When In2Ni9Mg [R-3m] is calculated with r2SCAN, the mean Bader basin volume (Mg) is 5.9 Å³, the mean Bader basin volume (Ni) is 13.0 Å³ and the mean Bader basin volume (In) is 16.2 Å³.

When Mn2TlS4 [P2/m] is calculated with r2SCAN (remark: without scattering by electrons or spins; metallic, and in good metals electrons carry most of the heat; the lattice part leaves out scattering by electrons, so may be too high), the lattice thermal conductivity along a at 300 K by the Boltzmann equation in r2SCAN is 1.70 W/(m K), the lattice thermal conductivity along b at 300 K by the Boltzmann equation in r2SCAN is 2.07 W/(m K), the lattice thermal conductivity along c at 300 K by the Boltzmann equation in r2SCAN is 0.27 W/(m K), the mean lattice thermal conductivity with one isotope of each element at 300 K by the Boltzmann equation in r2SCAN is 1.35 W/(m K) and the lattice thermal conductivity in its best direction at 300 K by the Boltzmann equation in r2SCAN is 2.07 W/(m K).

When ThAlRbTe4 [P21/m] is calculated with r²SCAN+rVV10, the field gradient Vzz (Rb) is 1.53 ×10²¹ V/m², the field gradient's asymmetry (Rb) is 0.63, the quadrupole coupling size (Rb) is 4.93 MHz, the highest NQR line (Rb) is 2.62 MHz, the field gradient Vzz (Al) is 0.82 ×10²¹ V/m² and the field gradient's asymmetry (Al) is 0.92.

We ran PBEsol on CuAg2PO4 [P1] (+0.8% [001] uniaxial strain) and found that its volume is 12.5 Å³ per atom.

When AsInPbCl6 [P312] is calculated with r2SCAN, the volume is 31.7 Å³ per atom.

When ordered Mg0.125Cd0.875S [P3m1] is calculated with mBEEF, the hole mass (harmonic mean over directions) is 0.536 m_e.

When Ni20Ti3B6 [Fm-3m] is calculated with r2SCAN, the vibrational free energy (50 K) is 52 meV/atom, the vibrational free energy (100 K) is 50 meV/atom, the vibrational free energy (200 K) is 40 meV/atom, the vibrational free energy (298 K) is 21 meV/atom, the vibrational free energy (600 K) is -76 meV/atom and the vibrational free energy (1000 K) is -263 meV/atom.

When Ca2Sr3Si2N6 [C2/c] is calculated with r2SCAN, the elastic constant (C44) is 54.0 GPa, the elastic constant (C55) is 53.4 GPa, the elastic constant (C66) is 52.5 GPa, the elastic constant (C15) is -2.0 GPa, the elastic constant (C25) is -7.9 GPa and the elastic constant (C35) is -10.5 GPa.

When ReLiCl6 [C2/m] is calculated with r²SCAN+rVV10, the electrons per atom (filled shells, Re 5d) is 4.8, the band centre from the valence band top (filled shells, Re 5d) is -3.92 eV, the electrons per atom (filled shells, Cl 3p) is 5.3 and the band centre from the valence band top (filled shells, Cl 3p) is -2.83 eV.

When ZnAu4Sr2Ge3 [P-4m2] is calculated with r2SCAN, the interband ε2 (3 eV) is 8.8 and the interband ε2 (5 eV) is 6.5.

We ran LMBJ on WCd2MgO6 [R3] (remark: doubtful) and found that its mean electron mass is 1.72 electron masses.

When In7Au4Ba3 [C2/m] is calculated with r2SCAN, the mean Bader basin volume (Ba) is 26.5 Å³, the mean Bader basin volume (Au) is 29.5 Å³ and the mean Bader basin volume (In) is 25.2 Å³.

When Mg5Pt10Si16 [F-43m] is calculated with r2SCAN, the rms displacement along one axis at 0 K (Mg) is 0.060 Å, the rms displacement along one axis at 0 K (Pt) is 0.030 Å and the rms displacement along one axis at 0 K (Si) is 0.047 Å.

When GaZr2 [I4/mcm] (spin-orbit: if heavy) is calculated with phonons alone in r²SCAN, at 300 K, the phonon-limited resistivity at 300 K in r2SCAN, with any correction for spin-orbit coupling is 38.72 μΩ cm and the mean free path of electrons at 300 K in r2SCAN, with any correction for spin-orbit coupling is 3.4 nm.

When ZrN(100) on a NiAl(110) substrate is calculated with r²SCAN+rVV10, the work of separation is 2.16 J/m², the shortest distance across is 1.99 Å and the contact potential is -2.77 eV.

When Ga3AlP2As2 [R3m] (+3% biaxial strain in the (11-20) plane, other dimensions held) is calculated with LDA, the energy relative to the unstrained cell is 21.98 meV/atom and the mean in-plane stress, positive in tension is 5.239 GPa.